{"compound": "RhLuF₆", "space_group": "R3̄, #148", "method": "WC", "conventional cell volume (hexagonal axes, 24 atoms) [Å³]": 358.6}
{"compound": "Al₂CS", "space_group": "P4̄m2, #115", "method": "DFT (PBEsol)", "conventional cell volume (4 atoms) [Å³]": 60.70, "volume per atom [Å³]": 15.18}